Calculations on Si→Sn substitution at the MoSi2(001)/Si(110) junction interface (sheet concentration of 1.59×10¹⁴ atoms/cm²) with HSE06 (remark: an idealized interface; the same calculation in r2SCAN failed its lab check) yield an electron injection barrier at the contact of 0.62 eV and a hole barrier height of 0.53 eV.